## HfSSnTe3 [Pm, No. 6]
PBE+D3(BJ) results
unit cell volume (6 atoms): 174.9 Å³

## Rh4Cu2In2BC [I4/mmm]
r²SCAN results
unit cell volume: 267.8 Å³
number of formula units Z: 2
volume per atom: 13.39 Å³

## AgBaPt [P-6m2, No. 187]
r²SCAN results
unit cell volume: 81.93 Å³
number of formula units Z: 1

## Cd2MgS2Se [Imm2]
r²SCAN results
unit cell volume: 306.9 Å³
number of formula units Z: 2

## FeIr3 [Cmmm, No. 65]
r²SCAN results
unit cell volume: 110.6 Å³
number of formula units Z: 2

## Si7Sn [Cm, No. 8]
GFN1-xTB (tight binding) results
unit cell volume: 367.1 Å³
number of formula units Z: 2

## Al5As4P [R-3m, No. 166]
GGA-PBEsol results
unit cell volume (hexagonal axes): 530.4 Å³
number of atoms in the cell: 30
volume per atom: 17.68 Å³

## AsB2N [P-4m2, No. 115]
r²SCAN results
unit cell volume (4 atoms): 38.28 Å³

## ZrV2WN2 [Pmma]
r²SCAN results
unit cell volume: 142.0 Å³
number of formula units Z: 2
volume per atom: 11.84 Å³

## AsIn2P [P3m1, No. 156]
GFN1-xTB (tight binding) results
unit cell volume: 327.2 Å³
number of atoms in the cell: 12
volume per atom: 27.27 Å³

## Sr2Pd2In [C2/c]
r2SCAN+rVV10 results
unit cell volume: 504.8 Å³
number of atoms in the cell: 20

## SnS2 (tin(IV) sulfide) [R-3m, No. 166]
PET-OMAD-S+D3(BJ) (machine-learned potential) results
unit cell volume (hexagonal axes, 27 atoms): 568.9 Å³

## Ba4F6H2Pd [I4/mmm, No. 139]
r²SCAN results
unit cell volume: 500.0 Å³
number of formula units Z: 2
volume per atom: 19.23 Å³

## CuAg4Ga4 [I4/mmm]
r²SCAN results
unit cell volume (18 atoms): 292.7 Å³
volume per atom: 16.26 Å³

## Ag6Cu [C2/m, No. 12]
GFN1-xTB (tight binding) results
unit cell volume: 255.7 Å³
number of atoms in the cell: 14

## Na2SnGeCl6 [R3]
DFT-LDA results
unit cell volume (hexagonal axes): 755.2 Å³
number of formula units Z: 3

## ErKTe2 [R-3m, No. 166]
HSE results
unit cell volume (hexagonal axes, Z = 3): 424.5 Å³

## In4LaPd [Cmcm, No. 63]
r2SCAN+rVV10 results
unit cell volume (24 atoms): 569.5 Å³

## BaBiNiO4 [Pnma, No. 62]
PBE+U results
unit cell volume (Z = 4): 487.8 Å³

## Hf2MgO5 [Cmcm, No. 63]
GGA-PBEsol results
unit cell volume: 418.1 Å³
number of atoms in the cell: 32
volume per atom: 13.06 Å³

## AuCoF6 [P-1]
rVV10 results
unit cell volume: 109.4 Å³
number of formula units Z: 1

## CdS4Sc2 thiospinel
rVV10 results
unit cell volume: 1273 Å³
number of atoms in the cell: 56

## CdCu2Se2SiTe2 [C2, No. 5]
r²SCAN results
unit cell volume: 401.6 Å³
number of formula units Z: 2

## C2NZr6 [P-31m, No. 162]
rMS-RPBEl results
unit cell volume: 153.5 Å³
number of atoms in the cell: 9

## AlAs2K2Li [P-4m2, No. 115]
r2SCAN+rVV10 results
unit cell volume (6 atoms): 142.4 Å³
volume per atom: 23.73 Å³

## Pb3Se4Sn [P4/mmm, No. 123]
rSCAN results
unit cell volume (Z = 1): 230.2 Å³

## CaO6SrZr2 [P4/mmm, No. 123]
MACE-MPA-0 (machine-learned potential) results
unit cell volume: 145.9 Å³
number of atoms in the cell: 10

## AsGaInSb [Pm, No. 6]
GGA-PBE results
unit cell volume: 239.4 Å³
number of formula units Z: 2

## C13H11N7O3 [P2/c, No. 13]
r2SCAN+rVV10 results
unit cell volume (68 atoms): 667.1 Å³

## zinc-blende AlAs [F-43m]
r2SCAN+D3(BJ) results
unit cell volume (8 atoms): 181.1 Å³

## AgCuHgSiTe4 [I-4, No. 82]
r²SCAN results
unit cell volume: 475.0 Å³
number of formula units Z: 2

## GeO4Te [Cmmm, No. 65]
MACE-MPA-0 (machine-learned potential) results
unit cell volume (Z = 2): 147.1 Å³